Calculated properties

With MACE-MPA-0 (machine-learned potential), we obtain for tetragonal SbTe₄ (No. 124) a unit cell volume (10 atoms) of 341.5 Å³.

With PBEsol, we obtain for tetragonal CsRb₃Se₂ (No. 115) a unit-cell volume of 260.2 Å³, a number of formula units Z of 1 and a volume per atom of 43.37 Å³.

Calculations on rhombohedral Ti₂CSn (No. 166) with r2SCAN yield a volume of the unit cell (hexagonal axes, 12 atoms) of 181.1 Å³.

Calculations on orthorhombic TaSi₃Ge₄ (No. 38) with GFN1-xTB (tight binding) yield a unit cell volume of 363.7 Å³ and a number of formula units Z of 2.

With optPBE-vdW, we obtain for tetragonal TeOBr₄ (No. 87) a conventional cell volume (12 atoms) of 340.4 Å³.

Calculations on MnAg4Pt4 (Cm) with PET-OMat-S (machine-learned potential) yield a cell volume V (Z = 2) of 293.0 Å³.

Calculations on monoclinic HfMo₃N₄ (No. 12) with PET-OMAD-S (machine-learned potential) yield a unit-cell volume of 164.2 Å³ and a number of atoms in the cell of 16.

With SevenNet-0 (machine-learned potential), we obtain for monoclinic Mg₃Pt₂Al₄ (No. 12) a cell volume of 306.1 Å³ and a number of atoms in the cell of 18.

With r2SCAN+U, we obtain for NiV2Te2O10 (P-1) a unit cell volume of 178.7 Å³ and a number of formula units Z of 1.

With r2SCAN, we obtain for tetragonal K₄PuF₁₀ (No. 87) a conventional cell volume of 520.2 Å³ and a number of atoms in the cell of 30.

Calculations on tetragonal ordered Cd₀.₇₅Mg₀.₂₅Se (No. 121) with r2SCAN0 yield a cell volume (16 atoms) of 445.6 Å³.

Calculations on orthorhombic ordered Sc₀.₂₅Al₀.₅In₀.₂₅N (No. 47) with r2SCAN yield a unit cell volume of 82.95 Å³, a number of atoms in the cell of 8 and a volume per atom of 10.37 Å³.

With r2SCAN, we obtain for tetragonal Li₂SrTa₂O₇ (No. 139) a unit cell volume (Z = 2) of 283.2 Å³.

With r2SCAN+U, we obtain for rhombohedral Mg₃V₂O₅ (No. 166) a volume of the unit cell (hexagonal axes) of 287.7 Å³ and a number of atoms in the cell of 30.

With PET-OMat-S (machine-learned potential), we obtain for tetragonal La₂RhGa (No. 123) a unit cell volume (Z = 1) of 100.4 Å³.

Calculations on InPS4 (I-4) with r2SCAN yield a volume of the unit cell of 299.6 Å³, a number of formula units Z of 2 and a volume per atom of 24.97 Å³.